## LiB6C(010) (No. 38)
DFT-r2SCAN results
surface ionization energy: 3.89 eV

## CsK2At3 (P-3m1), (10-10) surface, 4.5 Å film
DFT (LDA) results
surface ionization energy: 5.13 eV

## ordered SrTe0.2Se0.8(001) (No. 87), Sr5TeSe4 termination above Sr5TeSe4, from the bulk band edges
DFT-HSE06 results
surface ionization energy: 5.01 eV

## Ga5P2As2Sb (C2), (100) surface, 17.9 Å film
DFT-r2SCAN results
surface ionization energy: 4.88 eV

## ordered Mg0.5Zn0.5S(110) (No. 33), MgS termination above ZnS, from the bulk band edges
DFT-r2SCAN results
surface ionization energy: 6.45 eV

## ordered Ga0.5Al0.5N(100) (No. 29), film 13.6 angstroms in thickness
HSE06@PBE results
surface ionization energy: 6.53 eV

## Ca4Ti3O10 (Pbca), (100) surface, ending in 3 O over 2 O, from the bulk band edges
DFT-r2SCAN results
surface ionization energy: 6.42 eV

## MgP2(001) (No. 96), Mg termination above P, from the bulk band edges
DFT-r2SCAN results
surface ionization energy: 4.77 eV

## LiZn2GaSe4(102) (No. 121)
DFT-r2SCAN results
surface ionization energy: 5.99 eV

## Si2BAs (I-42d), (101) surface, ending in Si over As, from the bulk band edges
DFT-HSE06 results
surface ionization energy: 4.93 eV

## Ga(IO3)3 (gallium(III) iodate) (No. 173), (10-10) surface plane, O termination above O, I and O, from the bulk band edges
DFT-r2SCAN results
surface ionization energy: 8.57 eV

## La3AgSnS7(10-10) (No. 173), S termination above S and La, from the bulk band edges
DFT-r2SCAN results
surface ionization energy: 5.96 eV

## BaCu2F8 (C2), (20-1) surface, ending in F over F and Cu, from the bulk band edges
DFT-HSE06 results
surface ionization energy: 10.42 eV

## C4H20MnN4O18V6(010) (No. 2), O termination above H and OH2, from the bulk band edges
DFT-HSE06 results
surface ionization energy: 6.75 eV

## CuGaTeSe(101) (No. 24), Te termination above Ga, from the bulk band edges
DFT-HSE06 results
surface ionization energy: 5.28 eV

## Ni2V2O7 (nickel(II) pyrovanadate) (No. 12), (010) surface plane, Ni termination above 2 O, from the bulk band edges
DFT-HSE06 results
surface ionization energy: 7.82 eV

## KLiTe(001) (No. 129)
DFT-r2SCAN results
surface ionization energy: 3.29 eV

## BaBiS2F (P4/nmm), (100) surface, 10.5 Å film
DFT-r2SCAN results
surface ionization energy: 4.50 eV

## YSc3O6(10-1) (No. 11), ScO termination above O, from the bulk band edges
DFT-r2SCAN results
surface ionization energy: 6.95 eV

## BaSr3Ti4O12 (P4/mmm), (101) surface, ending in half a plane of SrO over TiO2, SrO, TiO2 and BaO, from the bulk band edges
DFT-HSE06 results
surface ionization energy: 5.71 eV

## Ba2ZnS3(100) (No. 62), Ba termination above S (out of ZnS), half a layer of Ba, S, Zn (out of ZnS) and S, from the bulk band edges
r2SCAN+rVV10 results
surface ionization energy: 2.93 eV

## Al2BiSb(110) (No. 122), Al2BiSb termination above Al2BiSb, from the bulk band edges
r2SCAN+rVV10 results
surface ionization energy: 4.77 eV

## GdInO3 (gadolinium indate) (No. 185), (11-20) surface plane, O termination above 2 O, 3 In, 2 O, O and Gd6O6, from the bulk band edges
DFT-r2SCAN results
surface ionization energy: 5.89 eV

## orthorhombic yttrium tungstate(100)
DFT-r2SCAN results
surface ionization energy: 8.17 eV